Calculated properties

AM05 gives Ni4LiSb (No. 12) a density of states within about 0.2 eV of the Fermi energy of 0.801 states/eV per atom. DFT (r2SCAN) gives LaTaO4 (P2/c) (at 300 K) a phononic part of the thermal conductivity of 6.1 W/m·K, an isotope-pure lattice thermal conductivity (LTC) of 6.1 W/m·K, a lattice thermal conductivity at a grain size of 100 nm of 4.2 W/m·K, a lattice thermal diffusivity (D_lat) of 2.6 mm²/s, an isochoric heat capacity per unit volume of 2.34 MJ/(m³ K) and a heat-capacity-weighted anharmonic linewidth-to-frequency ratio in percent of 1.9. DFT (r2SCAN) gives Hf3Fe4As4 (No. 6) a 5d-projected electron count per Hf site in the occupied bands of 3.3, a mean energy of the filled hafnium 5d states measured from the Fermi level of -3.14 eV, a 3d-projected electron count per Fe site in the occupied bands of 6.8, a mean energy of the filled iron 3d states measured from the Fermi level of -2.78 eV, a 4s-projected electron count per As site in the occupied bands of 1.5 and a mean energy of the filled arsenic 4s states measured from the Fermi level of -12.33 eV. r2SCAN+rVV10 with HSE06 band edges gives a vertical arsenene/Bi2Te3 heterostructure of monolayers a conduction-band offset (arsenene minus Bi2Te3) of 1.43 eV. r2SCAN+rVV10 predicts that amorphous As24Sb7S69 (remark: a learned potential made the glass) has a mass density of 3.015 g/cm³, an elastic modulus of 14.969 GPa, an average bond distance of 2.286 Å and a formation energy relative to the pure elements of -0.045 eV/atom. MACE-MPA-0+D3(BJ) (machine-learned potential) predicts that BeZn3Se4 (No. 115) has an enthalpy of formation of -0.69 eV/atom. DFT (r2SCAN) predicts that Th2Pd2In (No. 127) has a spectral extent of optical hyperbolicity of 0.00 eV and an average interband ε₂ between 800 and 2500 nm of 41. r2SCAN+rVV10 predicts that Pm-3m PrCd(110) deposited on I4/mmm Bi2O2Se(103) has a shortest nearest-neighbour distance across the interface of 2.30 Å. DFT (r2SCAN) gives Nb2Si (No. 140) an intrinsic resistivity at 300 K of 44.0 uOhm cm. PBEsol+DMFT at 600 K gives gamma''-iron mononitride (double counting: following, bands: pbesol, kelvin: 600) a minimum of the magnetic-ion character at the VBM and at the CBM (DMFT, 0 if gapless or if the gap is set by a wide band) of 0.00 %. hybrid DFT (HSE06) predicts that Ca2Pd9Bi (No. 123) has a density of states within about 0.4 eV of the Fermi energy of 0.357 states/eV per atom. hybrid DFT (HSE06) predicts that interstitial H in Be2PN3 (Cmc21) has a transition level (+/-) above Ev of 4.01 eV and a transition level (+/-) below Ec of 2.32 eV. r2SCAN+rVV10 gives Mg2Sc2Se5 (C2/m) a ρ of 4.38 g/cm³ and an energy above the convex hull of competing phases of 16 meV atom⁻¹. DFT (r2SCAN) predicts that YSc2NiCu2Al3 (Amm2) has a compression modulus of 100 GPa. hybrid DFT (HSE06) gives Ag2CuBrCl2 (No. 36) a calculated energy band gap of 2.31 eV. RS-DDH predicts that RbKS (No. 129) has a calculated energy band gap of 4.02 eV. DFT (r2SCAN) gives Li2Cu2HgZnSnSiS8 (No. 3) an atomic volume of 20.4 Å^3/atom. hybrid DFT (HSE06) gives Y6ScGaN8 (No. 10) a calculated energy band gap of 1.32 eV. DFT (r2SCAN) predicts that Ca2NdBiO6 (R3) has a dNN(Bi–O) of 2.11 Å, a dNN(Nd–O) of 2.29 Å and a dNN(Ca–O) of 2.30 Å. r2SCAN+rVV10 gives HfTaTe4 (No. 10) an E_exf per unit area of 20.4 meV/Å^2, an E_exf of 86 meV atom⁻¹, an exfoliation energy for a more favorable stacking order of 22.6 meV/Å^2, a Fermi-level DOS of the isolated layer of 0.44 per eV per atom and a Φ_monolayer of 4.59 eV. r2SCAN+rVV10 gives Mn2TiTe6 (No. 12) (remark: metallic, and in good metals electrons carry most of the heat) a Pugh's ratio B/G of 2.24, a longitudinal sound velocity vL of 2.72 km s⁻¹, a vt of 1.44 km s⁻¹, a Debye sound velocity vD of 1.61 km s⁻¹, a Debye temperature of 159 K and a minimum lattice thermal conductivity κ_min of 0.34 W/m·K. r2SCAN+rVV10 gives PoBr (C2/m) an energy above the ground-state hull of 18 meV atom⁻¹, a crystal binding energy relative to isolated atoms of 2.29 eV/atom, a ρ of 6.94 g/cm³ and a formation enthalpy with spin-orbit coupling of -0.304 eV/atom. DFT (r2SCAN) predicts that Ba2MgIr4Ge4 (No. 63) (remark: metallic, and in good metals electrons carry most of the heat) has a Pugh's ratio B/G of 2.28, a longitudinal sound velocity vL of 4.28 km s⁻¹, a vt of 2.25 km s⁻¹, a Debye sound velocity vD of 2.52 km s⁻¹, a Debye temperature of 272 K and a minimum lattice thermal conductivity κ_min of 0.64 W/m·K. r2SCAN+U predicts that EuMn2O3 (P-3m1) has a lightness (L*) of 44, a redness (a*) of -4, a CIE 1976 b* coordinate of -4 and a metric chroma C*ab of 5.